When Cu2CdGeTe4 (I-42m) is calculated with r2SCAN+rVV10, the electron DOS effective mass is 0.32 m_0, the electron effective density of states (Nc) at 300 K is 4.6e+18 cm^-3, the spacing of the two lowest CBs is 1.40 eV, the effective mass (holes) is 0.48 m_0, the effective hole mass for density of states calculations is 1.3 m_0 and the VB effective density of states at 300 K is 3.7e+19 cm^-3.
We ran DFT (PBEsol) on Nb2AlW12 (I4/m) (+4.5% shear strain between [110] and [001]) and found that its average DOS within approximately ±0.4 eV of the Fermi level is 0.559 states/eV per atom, its strain energy per atom is 12.28 meV/atom and its σ_shear is 5.544 GPa.
When Sr3P3N7 (P2/c) is calculated with r2SCAN meta-GGA, the C11 is 252 GPa, the C12 is 62.7 GPa, the C13 is 71.4 GPa, the C22 is 160 GPa, the C23 is 51.3 GPa and the C33 is 180 GPa.
We ran r2SCAN meta-GGA on the (103) surface of Ba3Gd2O7 (I4/mmm) and found that its work function Φ is 3.34 eV.
When Ru2Ir3Zn (P4/mmm) is calculated with r2SCAN meta-GGA, the interband ε_2 at 0.5 eV is 138, the interband ε_2 at 0.75 eV is 112, the interband ε_2 at 1 eV is 70, the interband ε_2 at 1.25 eV is 57, the interband ε_2 at 1.5 eV is 47 and the interband ε_2 at 2 eV is 32.
We ran r2SCAN meta-GGA on Sr2PtSn2 (C2/m) and found that its Sr 4d projected DOS at the Fermi level (states/eV per Sr atom) is 0.35, its Pt 5d projected DOS at the Fermi level (states/eV per Pt atom) is 0.30, its Sn 5s projected DOS at the Fermi level (states/eV per Sn atom) is 0.029 and its Sn 5p projected DOS at the Fermi level (states/eV per Sn atom) is 0.50.
When holes in Ag3(SO4)F (P-43m) is calculated with r2SCAN with spin–orbit coupling (remark: The undoped crystal's own electrons and holes change the coefficient by 10 μV/K or more up to 10¹⁸ per cm³ at 900 K, and the second set's often at heavier doping and lower temperature too. Those values hang on the gap, and on giving electrons and holes the same relaxation time. r2SCAN usually makes a gap too narrow. HSE06 gives these bands a gap of 2.55 eV), the S (600 K, doping 1e+18 cm⁻³) is 774 μV K⁻¹, the S (600 K, doping 1e+19 cm⁻³) is 576 μV K⁻¹, the S (600 K, doping 1e+20 cm⁻³) is 380 μV K⁻¹ and the S (600 K, doping 1e+21 cm⁻³) is 206 μV K⁻¹.
Measurements on unstrained Ni3Al (Pm-3m) find a saturation moment per atom of 0.0563 μB (magnetization measurement). We ran DFT-LDA on γ′-Ni3Al (Pm-3m) (+3.6% (110) biaxial strain) (remark: doubtful: the smearing may have much effect on the result) and found that its net magnetic moment μ is 0.10 μB/atom.
We ran r2SCAN+rVV10 on Cs2HgF (C2/m) and found that its reflectance (λ = 450 nm) is 11 %, its reflectance (λ = 550 nm) is 10 %, its reflectance (λ = 633 nm) is 26 % and its reflectance (λ = 650 nm) is 28 %.
When Ag3ZrCl7 (Cm) is calculated with r2SCAN+rVV10, the volume is 25.7 Å^3/atom.
When Y7Au3 (P6_3mc) is calculated with r2SCAN meta-GGA, the μ_0M is 0.087 T and the Fermi-level spin polarization is -1 %.
We ran r2SCAN meta-GGA on Sc3As2S (P6_3/mmc) (spin-orbit: if heavy) and found that its minimum over directions of the phonon-limited resistivity ρ at 300 K (r2SCAN, with SOC correction if any) is 18.21 micro-ohm cm, its r2SCAN electrical resistivity anisotropy ratio (max/min, including any SOC correction) is 4.30, its phonon-limited resistivity at 77 K from the Ziman formula (r2SCAN, including any spin-orbit correction) is 2.44 micro-ohm cm, its relative increase in electron-phonon resistivity with temperature at 300 K in r²SCAN (spin-orbit correction included, if any) is 0.389 % per K, its Drude relaxation time at 300 K (r2SCAN, with any spin-orbit correction) is 18.8 fs and its r2SCAN plasma frequency is 3.26 eV.
We ran r2SCAN meta-GGA on AlGa2P2Sb (Cm) (-1% (100) biaxial strain) and found that its lowest zone-centre optic mode frequency (negative when imaginary) is 78.18 cm-1.
We ran rev-vdW-DF2 on ScGaInAlN4 (Pm) (superlattice with 1/1 periodicity) (remark: doubtful: it includes the strain energy of another functional's geometry) and found that its formation enthalpy is -0.96 eV/atom.
When Sr2Au3Al6 (P-62m) is calculated with r2SCAN meta-GGA, the unscreened Drude plasma frequency ħω_p is 3.79 eV, the smallest principal Drude plasma energy ħω_p is 3.19 eV, the lowest plasmon frequency is 13.05 eV, the plasmonic quality factor −ε_1/ε_2 at 633 nm is 0.64, the solar absorptance of an opaque sample is 35 % and the T_vis of a 10 nm film is 32 %.
When CaCr2S4 (Pnma) is calculated with r2SCAN meta-GGA, the bulk modulus is 90 GPa.
When Sr2GeO4 (I4/mmm) is calculated with r2SCAN meta-GGA, the bulk modulus is 133 GPa.
When RbPrSe2 (R-3m) is calculated with r2SCAN+rVV10 and r2SCAN, the Fröhlich coupling constant α for electrons is 2.10, the polaronic binding energy of a conduction electron is 51 meV, the m*_pol (electron) is 0.82 m_0, the dimensionless Fröhlich hole–phonon coupling constant is 2.35, the hole polaron binding energy is 56 meV and the effective mass of the hole polaron is 1.1 m_0.
We ran HSE06 with spin–orbit coupling on holes in Ca4MgSe5 (R-3m) and found that its S (300 K, doping 1e+18 cm⁻³) is 460 μV K⁻¹, its S (300 K, doping 1e+19 cm⁻³) is 271 μV K⁻¹, its S (300 K, doping 1e+20 cm⁻³) is 116 μV K⁻¹ and its S (300 K, doping 1e+21 cm⁻³) is 33 μV K⁻¹.
When Ra(PF6)2 (P1) is calculated with r2SCAN+rVV10, the hole effective mass along b is 6.6 m_0.
When Zr2PdPtCu2In2 (P-4m2) is calculated with r2SCAN meta-GGA, the Zr 4d PDOS per atom integrated over occupied states is 3.1, the centroid of the occupied Zr 4d PDOS (E_F = 0) is -2.50 eV, the Pd 4d PDOS per atom integrated over occupied states is 9.2, the centroid of the occupied Pd 4d PDOS (E_F = 0) is -3.56 eV, the Pt 5d PDOS per atom integrated over occupied states is 8.9 and the centroid of the occupied Pt 5d PDOS (E_F = 0) is -3.73 eV.
We ran r2SCAN+U on Li3Co(CO3)(PO4) (P21/m) and found that its Co 3d PDOS per atom integrated over occupied states is 7.2, its Co 3d-band center vs. VBM (occupied states) is -2.15 eV, its C 2p PDOS per atom integrated over occupied states is 1.4, its C 2p-band center vs. VBM (occupied states) is -6.34 eV, its P 3p PDOS per atom integrated over occupied states is 1.1 and its P 3p-band center vs. VBM (occupied states) is -5.78 eV.
We ran r2SCAN+U on Mg2InMoO6 (P1) (at 300 kelvin) and found that its median phonon MFP for thermal transport is 51 nm, its κ-weighted median phonon speed is 3.6 km s⁻¹ and its median lifetime of heat-carrying phonons is 12 ps.
We ran r2SCAN with HSE06 band edges on the Si_N defect in Hf2N2S (Immm) (remark: further charges may be stable) and found that its zero-phonon energy for electron capture at a centre of charge 0 is 1.62 eV, its structural relaxation energy after a defect of charge 0 captures an electron is 0.51 eV, its average vibrational quantum for electron capture by a centre of charge 0 is 45 meV, its HR factor S, lower limit (e⁻ capture, charge state 0) is 11.2, its classical CC-diagram barrier to nonradiative electron trapping by a defect of charge 0 is 0.61 eV and its photoluminescence peak energy for radiative recombination of a conduction-band electron with the defect in charge state 0 is 1.11 eV.
When Cd15SnGe16N32 (P1) is calculated with r2SCANh, the theoretical bandgap energy is 0.93 eV.
We ran r2SCAN+U+rVV10 on CaCo2Cl6 (C2/m) and found that its hole effective mass along [100] is 4.9 m_0, its hole effective mass along b is 6.6 m_0 and its out-of-plane hole effective mass (⊥ ab) is 13 m_0.
When Ta5W (P4/mmm) is calculated with r2SCAN meta-GGA, the average DOS within approximately ±0.2 eV of the Fermi level is 1.105 states/eV per atom, the ħω_p (directional average) is 7.359 eV, the bare in-plane plasma frequency ω_p,ab is 8.011 eV, the Drude plasma frequency for light polarized along c is 5.842 eV, the ρ × λ (directional average) is 5.676 10⁻¹⁶ Ω m² and the product of resistivity and electron mean free path in the ab plane is 4.726 10⁻¹⁶ Ω m².
When antiperovskite Mn3SnN (Pm-3m) is calculated with r2SCAN meta-GGA, the optical dielectric constant (real part, 633 nm) is -1.7 and the imaginary dielectric function ε_2(633 nm) is 19.
We ran SevenNet-0 (machine-learned potential) on InGa2AlSb2As2 (Cm) (-2% uniaxial strain along [001]) and found that its volume is 28.0 Å^3/atom.
We ran r2SCAN+rVV10 on CuCd2GaTe4 (I-42m) and found that its volume is 30.6 Å^3/atom.
We ran HSE06 hybrid DFT on Mg2BeCl6 (C2/c) and found that its theoretical smallest direct band-gap energy E_g,dir is 6.84 eV and its theoretical fundamental gap including spin–orbit effects is 6.78 eV.
We ran r2SCAN meta-GGA on Cu2Te (P6_3/mmc) and found that its volume is 19.4 Å^3/atom.